DFT results

| Formula | Space group | Functional | Result |
|---|---|---|---|
| Zn4Pt2Ni | R-3m | DFT-r2SCAN | E_above_hull 55 meV/atom; cohesive energy 3.55 eV atom⁻¹; electronic density of states at the Fermi level N(EF) 0.36 per eV per atom; unrenormalized Sommerfeld coefficient γ0 6.02 mJ/(mol K²); crystallographic density Dx 11.5 g cm⁻³; formation energy with SOC -0.406 eV atom⁻¹ |
| AuGe | Cmmm | a learned potential, harmonic, at constant volume, without any electrons' part, on a structure that the potential relaxed and DFT didn't | harmonic heat capacity at 298 K by a learned potential 47.4 J/(mol K) |